Formula	Space group	Functional	Cell volume (6 atoms) [Å³]
Te2Zr	P63mc, #186	rev-vdW-DF2	182.6